First-principles data

CuSbSe [Pmn21] by vdW-DF-cx => net moment per formula unit 0.00 μB